Calculated properties

PET-MAD-S 1.6 (machine-learned potential) run on ordered Cd₀.₇₅Mg₀.₂₅S (R3m, rhombohedral) finished: E_form = -1.04 eV atom⁻¹
DFT-r2SCAN run on SmAg₂In (Fm3̄m, cubic) finished: shear modulus G = 26.6 GPa, modulus of elasticity in tension = 72.0 GPa, Poisson's coefficient ν = 0.35, crystal density = 9.22 g/cc, B = 82.6 GPa, universal anisotropic index = 1.2
PET-MAD-S 1.6 (machine-learned potential) run on Pd3Si (C2/m) finished: E_form = -0.54 eV atom⁻¹ [experiment: Pd3Si (Pnma): formation enthalpy -253 kJ/mol (298 K)]
r²SCAN with HSE06 band edges run on PtF₄ (platinum(IV) fluoride) (Fdd2, orthorhombic), fluorine-site sulfur, 16b site (0.12, 0.09, 0.26), under growth conditions most favorable to the defect finished: formation energy (EF = Eg/2) = 2.65 eV